B4WY (space group Pbam) by r2SCAN → average linear thermal expansion coefficient at 100 K 1.8 ppm/°C, average linear thermal expansion coefficient at 200 K 3.7 ppm/°C, average linear thermal expansion coefficient at 300 K 5.1 ppm/°C, average linear thermal expansion coefficient at 400 K 5.9 ppm/°C, average linear thermal expansion coefficient at 500 K 6.5 ppm/°C, average linear thermal expansion coefficient at 700 K 7.0 ppm/°C
L12 Pt3V by r2SCAN → average linear thermal expansion coefficient at 100 K 6.5 ppm/°C, average linear thermal expansion coefficient at 200 K 8.3 ppm/°C, average linear thermal expansion coefficient at 300 K 8.8 ppm/°C, average linear thermal expansion coefficient at 400 K 8.9 ppm/°C, average linear thermal expansion coefficient at 500 K 9.0 ppm/°C, average linear thermal expansion coefficient at 700 K 9.1 ppm/°C
YScO3 (space group Ibca) by r2SCAN → average linear thermal expansion coefficient at 1000 K 9.4 ppm/°C, average linear thermal expansion coefficient at 1300 K 9.5 ppm/°C
chalcopyrite copper indium diselenide (space group I-42d) by r2SCAN → average linear thermal expansion coefficient at 1000 K 9.5 ppm/°C, average linear thermal expansion coefficient at 1300 K 9.5 ppm/°C
ordered Mg0.25Cd0.75Te (space group P-43m) by r2SCAN+rVV10 → average linear thermal expansion coefficient at 1000 K 5.2 ppm/°C, average linear thermal expansion coefficient at 1300 K 5.2 ppm/°C
Ce2In8Rh (space group P4/mmm) by r2SCAN → average linear thermal expansion coefficient at 100 K 11.6 ppm/°C, average linear thermal expansion coefficient at 200 K 13.6 ppm/°C, average linear thermal expansion coefficient at 300 K 14.1 ppm/°C, average linear thermal expansion coefficient at 400 K 14.2 ppm/°C, average linear thermal expansion coefficient at 500 K 14.3 ppm/°C, average linear thermal expansion coefficient at 700 K 14.3 ppm/°C
In6IrO12 (space group R-3) by r2SCAN → average linear thermal expansion coefficient at 1000 K 8.0 ppm/°C, average linear thermal expansion coefficient at 1300 K 8.1 ppm/°C
Ta3B4 (space group Immm) by r2SCAN → average linear thermal expansion coefficient at 1000 K 7.1 ppm/°C, average linear thermal expansion coefficient at 1300 K 7.2 ppm/°C
Ba2Nb5O9 (space group P4/mmm) by r2SCAN → average linear thermal expansion coefficient at 1000 K 8.6 ppm/°C, average linear thermal expansion coefficient at 1300 K 8.7 ppm/°C
Ge6Ir7Sc4 (space group Im-3m) by r2SCAN → average linear thermal expansion coefficient at 100 K 5.7 ppm/°C, average linear thermal expansion coefficient at 200 K 7.9 ppm/°C, average linear thermal expansion coefficient at 300 K 8.5 ppm/°C, average linear thermal expansion coefficient at 400 K 8.7 ppm/°C, average linear thermal expansion coefficient at 500 K 8.8 ppm/°C, average linear thermal expansion coefficient at 700 K 8.9 ppm/°C
ordered In1.75Ga0.25O3 (space group C2/c) by r2SCAN → average linear thermal expansion coefficient at 1000 K 8.8 ppm/°C, average linear thermal expansion coefficient at 1300 K 8.9 ppm/°C
Al3CuP2Se2 (space group P-4m2) by r2SCAN → average linear thermal expansion coefficient at 100 K 1.9 ppm/°C, average linear thermal expansion coefficient at 200 K 4.7 ppm/°C, average linear thermal expansion coefficient at 300 K 5.9 ppm/°C, average linear thermal expansion coefficient at 400 K 6.4 ppm/°C, average linear thermal expansion coefficient at 500 K 6.6 ppm/°C, average linear thermal expansion coefficient at 700 K 6.9 ppm/°C
As2BaCr2 (space group I4/mmm) by r2SCAN → average linear thermal expansion coefficient at 100 K 11.7 ppm/°C, average linear thermal expansion coefficient at 200 K 14.8 ppm/°C, average linear thermal expansion coefficient at 300 K 15.7 ppm/°C, average linear thermal expansion coefficient at 400 K 16.1 ppm/°C, average linear thermal expansion coefficient at 500 K 16.3 ppm/°C, average linear thermal expansion coefficient at 700 K 16.6 ppm/°C
Ba2O9P2Te (space group P-1) by r2SCAN → average linear thermal expansion coefficient at 100 K 7.9 ppm/°C, average linear thermal expansion coefficient at 200 K 10.9 ppm/°C, average linear thermal expansion coefficient at 300 K 12.0 ppm/°C, average linear thermal expansion coefficient at 400 K 12.6 ppm/°C, average linear thermal expansion coefficient at 500 K 13.0 ppm/°C, average linear thermal expansion coefficient at 700 K 13.3 ppm/°C